At the SG4 level, RbCaSbI6 [No. 149] shows a Voigt–Reuss–Hill shear modulus of 2.78 GPa, an E_Hill of 7.40 GPa, a C11 of 15.47 GPa, a C12 of 8.31 GPa and a C13 of 5.47 GPa.
According to PET-MAD-S 1.6 (machine-learned potential), W2Nb2CN [No. 156] has a Voigt–Reuss–Hill shear modulus of 67.05 GPa, an E_Hill of 185.3 GPa, a C11 of 372.9 GPa, a C12 of 178.1 GPa, a C13 of 219.6 GPa and a C33 of 386.5 GPa.
At the PET-OMat-S (machine-learned potential) level, CdGa2S2Se2 [No. 1] shows a Voigt–Reuss–Hill shear modulus of 20.09 GPa, an E_Hill of 50.46 GPa, a νH of 0.256, a longitudinal wave speed cL in a polycrystal of 3.717 km s⁻¹, a transverse wave speed cT in a polycrystalline solid of 2.129 km s⁻¹ and a Debye characteristic temperature from elastic data of 239.7 K.
At the MACE-MPA-0 (machine-learned potential) level, Cu2SiGeAs2S2 [No. 160] (m/n superlattice, m = 1, n = 1) shows a Voigt–Reuss–Hill shear modulus of 27.34 GPa, an E_Hill of 71.79 GPa, a C11 of 105.7 GPa, a C12 of 50.75 GPa, a C13 of 33.61 GPa and a C33 of 127.8 GPa.
At the MEAM (force field) level, MnCo7 [Im-3m] shows a Voigt–Reuss–Hill shear modulus of 57.72 GPa, an E_Hill of 157.6 GPa, a C11 of 214.4 GPa, a C12 of 184.3 GPa, a C44 of 129.1 GPa and a νH of 0.365.
According to r²SCAN, Ru2FePd5 [No. 139] (remark: not the ground state; doubtful) has a Voigt–Reuss–Hill shear modulus of 82.02 GPa, an E_Hill of 209.6 GPa, a C11 of 220.1 GPa, a C12 of 137.6 GPa, a C13 of 116.3 GPa and a C33 of 233.7 GPa.
At the MACE-MPA-0 (machine-learned potential) level, Ta2Mo2CN3 [No. 6] shows a Voigt–Reuss–Hill shear modulus of 139.2 GPa, an E_Hill of 370.4 GPa, a νH of 0.330, a longitudinal wave speed cL in a polycrystal of 6.803 km s⁻¹, a transverse wave speed cT in a polycrystalline solid of 3.426 km s⁻¹ and a Debye characteristic temperature from elastic data of 520.1 K.
At the PET-OMat-S (machine-learned potential) level, TiRhIr2Al8 [No. 123] shows a Voigt–Reuss–Hill shear modulus of 53.86 GPa, an E_Hill of 138.7 GPa and a νH of 0.287.
According to PET-OMAD-S (machine-learned potential), RbLaSe2 [No. 166] (with the lattice vectors of RbLaS2) has a Voigt–Reuss–Hill shear modulus of 20.72 GPa, an E_Hill of 54.86 GPa, a C11 of 80.46 GPa, a C12 of 33.72 GPa, a C13 of 38.48 GPa and a C33 of 86.43 GPa.
According to GGA-PBEsol, Ga6AlSb7 [No. 160] has a Voigt–Reuss–Hill shear modulus of 30.89 GPa, an E_Hill of 77.27 GPa, a C11 of 97.90 GPa, a C12 of 31.32 GPa, a C13 of 25.59 GPa and a C33 of 104.3 GPa.
At the SevenNet-l3i5 (machine-learned potential) level, V3Au2 [No. 139] (remark: doubtful: it relaxed to a cell whose proportions differ from the given one's by over 8%) shows a Voigt–Reuss–Hill shear modulus of 40.56 GPa, an E_Hill of 113.6 GPa, a C11 of 224.7 GPa, a C12 of 174.2 GPa, a C13 of 176.9 GPa and a C33 of 205.7 GPa.
According to PET-OMat-S (machine-learned potential), HgBiAs [No. 160] (remark: doubtful: it relaxed to a cell whose proportions differ from the given one's by over 8%) has a Voigt–Reuss–Hill shear modulus of 7.09 GPa, an E_Hill of 18.86 GPa, a C11 of 42.24 GPa, a C12 of 21.10 GPa, a C13 of 11.61 GPa and a C33 of 16.95 GPa.
According to GGA-PBEsol, In4GeSb2Se [No. 121] has a Voigt–Reuss–Hill shear modulus of 19.86 GPa, an E_Hill of 51.77 GPa, a C11 of 60.84 GPa, a C12 of 35.90 GPa, a C13 of 34.97 GPa and a C33 of 62.13 GPa.
According to GGA-PBEsol, BaSrPb4 [No. 11] (m/n superlattice, m = 2, n = 2) has a Voigt–Reuss–Hill shear modulus of 14.83 GPa, an E_Hill of 38.75 GPa, a νH of 0.306, a longitudinal wave speed cL in a polycrystal of 2.530 km s⁻¹, a transverse wave speed cT in a polycrystalline solid of 1.337 km s⁻¹ and a Debye characteristic temperature from elastic data of 135.8 K.
At the PET-OMAD-S (machine-learned potential) level, Cd2MgSeTe2 [C2] shows a Voigt–Reuss–Hill shear modulus of 18.79 GPa, an E_Hill of 49.61 GPa, a νH of 0.320, a longitudinal wave speed cL in a polycrystal of 3.451 km s⁻¹, a transverse wave speed cT in a polycrystalline solid of 1.775 km s⁻¹ and a Debye characteristic temperature from elastic data of 197.1 K.
According to PET-OMAD-S (machine-learned potential), SrPt2ZnCd [I-4m2] has a Voigt–Reuss–Hill shear modulus of 23.24 GPa, an E_Hill of 64.33 GPa, a C11 of 111.0 GPa, a C12 of 67.04 GPa, a C13 of 88.93 GPa and a C33 of 151.4 GPa.